DFT results

1. L12 Pt3Ni (Pm-3m), +4.5% shear strain between [110] and [001]: optB88-vdW (remark: doubtful) energy relative to the unstrained cell 8.739 meV/atom
2. ordered Sn0.5Ge0.5InP2 (Fmm2, #42), (001) in-plane biaxial strain of +1.5%: PET-OMAD-S (machine-learned potential) energy relative to the unstrained cell 2.633 meV/atom, mean in-plane stress, positive in tension 1.131 GPa
3. MgCd4S4Te (R3m), +2.4% uniaxial strain along [0001], other dimensions held: MACE-MPA-0 (machine-learned potential) energy relative to the unstrained cell 3.598 meV/atom, uniaxial stress, positive in tension 1.736 GPa
4. Ta3Cu5 (P4/mmm, #123), (001) in-plane biaxial strain of +0.8%: DFT (PBEsol) (remark: doubtful) energy relative to the unstrained cell 1.096 meV/atom
5. LaAlO (P4/nmm, #129), (001) in-plane biaxial strain of +1%: PET-OMat-S (machine-learned potential) energy relative to the unstrained cell 1.445 meV/atom, mean in-plane stress, positive in tension 1.004 GPa
6. wurtzite MgSe (P63mc), -2.4% biaxial strain in the (10-10) plane: r2SCAN meta-GGA energy relative to the unstrained cell 6.915 meV/atom, mean in-plane stress, positive in tension -1.736 GPa
7. C40 TiSi2 (P6222, #180), under uniaxial strain of +1% in the [1-100] direction: PET-OMat-S (machine-learned potential) energy relative to the unstrained cell 1.051 meV/atom, uniaxial stress, positive in tension 2.385 GPa
8. TaRu3Ge2 (P4/mmm, #123), under uniaxial strain of +1.6% in the [001] direction: DFT (PBEsol) (remark: doubtful) energy relative to the unstrained cell 2.655 meV/atom
9. In7Pb5 (Pmm2, #25), (001) in-plane biaxial strain of +0.75%: r2SCAN meta-GGA (remark: doubtful) energy relative to the unstrained cell 0.472 meV/atom
10. SiO2 (P6322, #182), under uniaxial strain of -3% in the [1-100] direction: MACE-MPA-0 (machine-learned potential) energy relative to the unstrained cell 1.956 meV/atom, uniaxial stress, positive in tension -2.444 GPa
11. chalcopyrite BeGeN2, (100) in-plane biaxial strain of +0.8%: PET-MAD-S 1.6 (machine-learned potential) energy relative to the unstrained cell 1.356 meV/atom, mean in-plane stress, positive in tension 2.855 GPa
12. InSnF5 (Immm, #71), (001) in-plane biaxial strain of +1.5%: r2SCAN meta-GGA energy relative to the unstrained cell 2.743 meV/atom, mean in-plane stress, positive in tension 1.364 GPa
13. WSe3 (Pm-3m), +2.4% biaxial strain in the (001) plane, other dimensions held: PET-OMAD-S (machine-learned potential) energy relative to the unstrained cell 21.00 meV/atom, mean in-plane stress, positive in tension 4.455 GPa
14. MnCo4Al5 (P4/mmm, #123), under uniaxial strain of +1.5% in the [100] direction: PET-OMat-S (machine-learned potential) energy relative to the unstrained cell 1.373 meV/atom, uniaxial stress, positive in tension 2.364 GPa
15. ordered MoS0.5Se0.5Te (R3m, #160), (0001) in-plane biaxial strain of -1.2%: rVV10 energy relative to the unstrained cell 3.612 meV/atom, mean in-plane stress, positive in tension -2.146 GPa
16. LaTe2 (C2/m, #12), under uniaxial strain of -0.75% in the [100] direction: MACE-MPA-0 (machine-learned potential) energy relative to the unstrained cell 0.120 meV/atom, uniaxial stress, positive in tension -0.143 GPa
17. Ba2BiTaO6 (C2/m), +3% biaxial strain in the (100) plane: DFT-LDA energy relative to the unstrained cell 24.54 meV/atom, mean in-plane stress, positive in tension 8.137 GPa
18. Sr2IrRhZn4 (Amm2), +1.12% shear strain between [001] and [100]: PET-MAD-S 1.6 (machine-learned potential) energy relative to the unstrained cell 0.166 meV/atom, shear stress 0.234 GPa
19. Sb2S3 (P21/c), -1.6% biaxial strain in the (010) plane: rVV10 energy relative to the unstrained cell 2.912 meV/atom, mean in-plane stress, positive in tension -1.117 GPa
20. Rb2HgGeSe4 (I-42m, #121), (100) in-plane biaxial strain of -0.5%: rSCAN energy relative to the unstrained cell 0.377 meV/atom, mean in-plane stress, positive in tension -0.289 GPa
21. TlSe-type In0.5Ga0.5Te, under uniaxial strain of +1% in the [100] direction: TM energy relative to the unstrained cell 0.256 meV/atom, uniaxial stress, positive in tension 0.286 GPa
22. TaTi2Se4Te2 (P3m1, #156), (0001) in-plane biaxial strain of +2%, no out-of-plane cell relaxation: r2SCAN+D3(BJ) energy relative to the unstrained cell 8.980 meV/atom, mean in-plane stress, positive in tension 2.942 GPa
23. PdNi3B2 (Fmm2, #42), under uniaxial strain of -2% in the [100] direction: MACE-MPA-0 (machine-learned potential) energy relative to the unstrained cell 2.853 meV/atom, uniaxial stress, positive in tension -4.636 GPa
24. L12 NbRu3 (Pm-3m, #221), under uniaxial strain of -2.4% in the [110] direction: PET-OMat-S (machine-learned potential) energy relative to the unstrained cell 9.067 meV/atom, uniaxial stress, positive in tension -8.427 GPa